DFT results

## monoclinic TiNb3V in P2_1/m
r²SCAN results
total magnetic moment per formula unit: 0.00 μB

## rhombohedral Ta2V3Mn in R-3m
r²SCAN results
net moment: 0.00 μB/formula unit

## trigonal K3Si2C12 in P-3m1
r²SCAN results
net moment per formula unit: 0.00 μB

## monoclinic FePt2Ni6 in C2/m
AM05 results
net moment per formula unit: 7.01 μB

## cubic YRh3C in Pm-3m
r²SCAN results
total spin moment per formula unit: 0.00 μB

## MnFe2Ni2 in P4/mmm
PBE results
remark: doubtful; another spin order may be lower
magnetic moment: 5.80 μB/formula unit

## cubic In7Ga24SiN32 in P-43m
r2SCANh results
net magnetic moment: 0.00 μB per formula unit

## hexagonal Ca2Be3SiAs2 in P6_3/mmc
r²SCAN results
magnetic moment: 0.00 μB/formula unit

## trigonal HgZr2TiS6 in P-3m1
r²SCAN results
magnetic moment per formula unit: 0.00 μB

## monoclinic Cu3SnO4 in C2/m
r2SCAN+U+rVV10 results
magnetic moment per formula unit: 0.00 μB

## tetragonal TaPt4Ni4 in I4/mmm
PBEsol results
remark: another spin order may be lower
net moment: 1.09 μB/formula unit

## cubic Lu3BC in Pm-3m
r²SCAN results
net magnetic moment: 0.00 μB per formula unit

## tetragonal Rh2CoSn in I4/mmm
LDA results
net moment per formula unit: 2.08 μB

## tetragonal Na2Ca2Ta3O10 in I4/mmm
r²SCAN results
net magnetic moment: 0.00 μB/formula unit

## ilmenite-type ZnSnO3 in R-3
r2SCANh results
net magnetic moment: 0.00 μB/formula unit

## hexagonal PrCd3P3 in P6_3/mmc
r²SCAN results
remark: 4f moments left out
net moment: 0.00 μB/formula unit